Simulation summary

Within r²SCAN, orthorhombic BaBiO$_2$Cl (space group Cmcm) is found to have an electronic permittivity of 3.86, an ionic permittivity of 8.29, a refractive index of 1.97, a birefringence of 0.168, a reflectance below the gap of 0.106 and an electronic polarisability of 12.9 Å³ per formula unit.
Within r²SCAN, tetragonal ZnGa$_2$Al (space group P4/mmm) is found to have a plasma frequency of 11.84 eV, a rms Fermi velocity of 16.1 ×10⁵ m/s, a resistivity times mean free path of 5.87 ×10⁻¹⁶ Ω m², a lowest plasma frequency of 11.35 eV, a highest plasma frequency of 12.08 eV and a resistivity times mean free path along best axis of 5.68 ×10⁻¹⁶ Ω m².